First-principles data

orthorhombic Al3O7SrY (Cmm2)
functional: r2SCAN
high-frequency dielectric constant: 3.05
ε_ion: 7.28
n: 1.75
birefringence magnitude: 0.028
normal-incidence reflectivity from ε_∞: 0.074
electronic dipole polarizability: 15.0 Å³ per formula unit